Simulation summary

DFT-r2SCAN predicts that Mg3Hf3NiPd5 (Cmm2) (at 4 GPa) has a N(E) within ~0.4 eV of E_F of 0.536 states/eV per atom.